monoclinic MgLaNi₂Ga₂ (space group C2/m) by vdW-DF3-opt2 => density of states within about 0.4 eV of the Fermi level 0.646 states/eV per atom
Sc2InS (space group R3m), (11-20) surface, 5.3 Å film by vdW-DF3-opt2 => work function 3.62 eV
rhombohedral Y₃MgSc₃Se₈ (space group R-3m) by r2SCAN => permittivity at 633 nm (ε1) 0.61, permittivity at 633 nm (ε2) 1.8
orthorhombic CaH₄C₄O₆ (space group C222₁), temperature: 300 K by r2SCAN => frequency below which heat is carried (50%) 64 cm-1